First-principles data

| Formula | Space group | Functional | Volumetric mass density [g/cm³] | Decomposition energy (negative if stable) [meV/atom] | E_coh per atom [eV/atom] | Density of states at the Fermi energy [per eV per atom] |
|---|---|---|---|---|---|---|
| SrSc2O2 | I4/mmm | r²SCAN | 3.42 | 114 | 5.56 | 0.45 |